Simulation summary

Compound, Space group, Method, Remark, Result
orthorhombic La4Ni3Ge, Pmm2, DFT (r2SCAN), -, stiffness matrix element C44 21.3 GPa; stiffness matrix element C55 10.0 GPa; stiffness matrix element C66 24.9 GPa
monoclinic Li2MnSnS4, Pc, r2SCAN and HSE06, -, stiffness matrix element C11 69.6 GPa; stiffness matrix element C12 25.8 GPa; stiffness matrix element C13 24.5 GPa; stiffness matrix element C22 64.6 GPa; stiffness matrix element C23 30.8 GPa; stiffness matrix element C33 56.3 GPa
triclinic Mg2In3Ga2, P-1, DFT (r2SCAN), -, stiffness matrix element C11 70.5 GPa; stiffness matrix element C12 39.7 GPa; stiffness matrix element C13 39.9 GPa; stiffness matrix element C22 60.6 GPa; stiffness matrix element C23 43.8 GPa; stiffness matrix element C33 67.1 GPa
Y2MgAg3, P-3m1, DFT (r2SCAN), -, stiffness matrix element C11 101 GPa; stiffness matrix element C12 58.9 GPa; stiffness matrix element C13 50.5 GPa; stiffness matrix element C33 108 GPa; stiffness matrix element C44 18.3 GPa; stiffness matrix element C14 1.0 GPa
tetragonal RuRh2Al3, P4/mmm, DFT (r2SCAN), -, stiffness matrix element C11 384 GPa; stiffness matrix element C12 131 GPa; stiffness matrix element C13 134 GPa; stiffness matrix element C33 389 GPa; stiffness matrix element C44 123 GPa; stiffness matrix element C66 130 GPa
tetragonal Ca8AuP5, I-4, DFT (r2SCAN), -, stiffness matrix element C16 -5.4 GPa
Sr2Ir2GaSn3, Cm, DFT (r2SCAN), -, stiffness matrix element C44 66.4 GPa; stiffness matrix element C55 33.4 GPa; stiffness matrix element C66 27.4 GPa; stiffness matrix element C15 -3.2 GPa; stiffness matrix element C25 -0.9 GPa; stiffness matrix element C35 -0.4 GPa
triclinic YPSe3S, P-1, r2SCAN+rVV10, -, stiffness matrix element C44 6.7 GPa; stiffness matrix element C55 12.9 GPa; stiffness matrix element C66 7.6 GPa; stiffness matrix element C14 1.6 GPa; stiffness matrix element C15 -6.6 GPa; stiffness matrix element C16 -12.0 GPa
rhombohedral Sr3Lu4O9, R3, DFT (r2SCAN), -, stiffness matrix element C11 221 GPa; stiffness matrix element C12 103 GPa; stiffness matrix element C13 63.1 GPa; stiffness matrix element C33 245 GPa; stiffness matrix element C44 43.9 GPa; stiffness matrix element C14 0.7 GPa
monoclinic La6Bi3Sb2Se, C2/m, r2SCAN+rVV10, -, stiffness matrix element C44 60.3 GPa; stiffness matrix element C55 27.0 GPa; stiffness matrix element C66 23.3 GPa; stiffness matrix element C15 17.2 GPa; stiffness matrix element C25 -9.1 GPa; stiffness matrix element C35 -7.7 GPa
orthorhombic Ni5PtAl6, Cmmm, DFT (r2SCAN), -, stiffness matrix element C11 316 GPa; stiffness matrix element C12 67.5 GPa; stiffness matrix element C13 159 GPa; stiffness matrix element C22 318 GPa; stiffness matrix element C23 158 GPa; stiffness matrix element C33 225 GPa
Sr2CrO5, C2/m, DFT (r2SCAN), elastically unstable, stiffness matrix element C11 81.6 GPa; stiffness matrix element C12 45.1 GPa; stiffness matrix element C13 15.8 GPa; stiffness matrix element C22 82.1 GPa; stiffness matrix element C23 10.7 GPa; stiffness matrix element C33 53.8 GPa
monoclinic BaAg2GeSe2S2, C2, r2SCAN+rVV10, -, stiffness matrix element C11 67.3 GPa; stiffness matrix element C12 35.9 GPa; stiffness matrix element C13 38.8 GPa; stiffness matrix element C22 55.9 GPa; stiffness matrix element C23 38.2 GPa; stiffness matrix element C33 80.2 GPa
tetragonal Ca5Pd2Ge, I4/mcm, DFT (r2SCAN), -, stiffness matrix element C11 68.6 GPa; stiffness matrix element C12 31.3 GPa; stiffness matrix element C13 31.0 GPa; stiffness matrix element C33 52.3 GPa; stiffness matrix element C44 23.2 GPa; stiffness matrix element C66 23.9 GPa
tetragonal Mg3Rh4As, I4/mmm, DFT (r2SCAN), -, stiffness matrix element C11 271 GPa; stiffness matrix element C12 95.9 GPa; stiffness matrix element C13 97.4 GPa; stiffness matrix element C33 237 GPa; stiffness matrix element C44 77.1 GPa; stiffness matrix element C66 81.9 GPa
Mg4NiSn, Immm, DFT (r2SCAN), -, stiffness matrix element C11 97.9 GPa; stiffness matrix element C12 32.1 GPa; stiffness matrix element C13 18.2 GPa; stiffness matrix element C22 70.0 GPa; stiffness matrix element C23 36.7 GPa; stiffness matrix element C33 109 GPa
Sr3Ta6Si4O26, P-62m, DFT (r2SCAN), -, stiffness matrix element C11 239 GPa; stiffness matrix element C12 78.2 GPa; stiffness matrix element C13 6.1 GPa; stiffness matrix element C33 214 GPa; stiffness matrix element C44 59.6 GPa
tetragonal BaSr2In, P4mm, DFT (r2SCAN), -, stiffness matrix element C11 31.8 GPa; stiffness matrix element C12 5.8 GPa; stiffness matrix element C13 10.5 GPa; stiffness matrix element C33 26.9 GPa; stiffness matrix element C44 12.0 GPa; stiffness matrix element C66 12.1 GPa
Ca4IrPd, C2/c, DFT (r2SCAN), elastically unstable, stiffness matrix element C44 14.7 GPa; stiffness matrix element C55 16.0 GPa; stiffness matrix element C66 -0.1 GPa; stiffness matrix element C15 4.8 GPa; stiffness matrix element C25 0.2 GPa; stiffness matrix element C35 0.3 GPa
monoclinic sodium tellurate dihydrate, C2/c, r2SCAN+rVV10, -, stiffness matrix element C46 -1.2 GPa
tetragonal Hf5Fe4Ir, P4/mmm, DFT (r2SCAN), -, stiffness matrix element C11 297 GPa; stiffness matrix element C12 98.4 GPa; stiffness matrix element C13 106 GPa; stiffness matrix element C33 303 GPa; stiffness matrix element C44 66.6 GPa; stiffness matrix element C66 70.5 GPa
triclinic Cu6OF11, P1, DFT (r2SCAN), -, stiffness matrix element C45 -11.6 GPa; stiffness matrix element C46 -1.3 GPa; stiffness matrix element C56 1.7 GPa
Sc6Si2SeS3, C2/m, DFT (r2SCAN), -, stiffness matrix element C11 196 GPa; stiffness matrix element C12 38.0 GPa; stiffness matrix element C13 36.3 GPa; stiffness matrix element C22 160 GPa; stiffness matrix element C23 69.3 GPa; stiffness matrix element C33 165 GPa
monoclinic Sn5Te6, C2/m, r2SCAN+rVV10, -, stiffness matrix element C11 62.5 GPa; stiffness matrix element C12 24.2 GPa; stiffness matrix element C13 31.2 GPa; stiffness matrix element C22 59.6 GPa; stiffness matrix element C23 29.6 GPa; stiffness matrix element C33 53.9 GPa
cubic IrBi3, Im-3, r2SCAN+rVV10, -, stiffness matrix element C11 174 GPa; stiffness matrix element C12 47.4 GPa; stiffness matrix element C44 39.6 GPa
ScRuPtAl, F-43m, DFT (r2SCAN), -, stiffness matrix element C11 328 GPa; stiffness matrix element C12 117 GPa; stiffness matrix element C44 99.8 GPa
orthorhombic Sc5ZrRh6, Cmmm, DFT (r2SCAN), -, stiffness matrix element C11 218 GPa; stiffness matrix element C12 105 GPa; stiffness matrix element C13 133 GPa; stiffness matrix element C22 217 GPa; stiffness matrix element C23 134 GPa; stiffness matrix element C33 200 GPa
CsScUS5, Cmcm, r2SCAN+rVV10, -, stiffness matrix element C11 95.3 GPa; stiffness matrix element C12 20.1 GPa; stiffness matrix element C13 23.9 GPa; stiffness matrix element C22 50.4 GPa; stiffness matrix element C23 30.0 GPa; stiffness matrix element C33 65.2 GPa
HgCd2Se3, Cc, r2SCAN+rVV10, -, stiffness matrix element C46 -6.4 GPa
tetragonal YMgSn, I4/mmm, DFT (r2SCAN), -, stiffness matrix element C11 113 GPa; stiffness matrix element C12 51.3 GPa; stiffness matrix element C13 22.5 GPa; stiffness matrix element C33 134 GPa; stiffness matrix element C44 33.5 GPa; stiffness matrix element C66 68.8 GPa
hexagonal ScCuIn, P-62m, DFT (r2SCAN), -, stiffness matrix element C11 168 GPa; stiffness matrix element C12 48.7 GPa; stiffness matrix element C13 79.4 GPa; stiffness matrix element C33 105 GPa; stiffness matrix element C44 80.5 GPa
rhombohedral Ag6InBr12, R-3, r2SCAN+rVV10, -, stiffness matrix element C11 55.0 GPa; stiffness matrix element C12 34.5 GPa; stiffness matrix element C13 19.4 GPa; stiffness matrix element C33 29.4 GPa; stiffness matrix element C44 7.2 GPa; stiffness matrix element C14 -2.1 GPa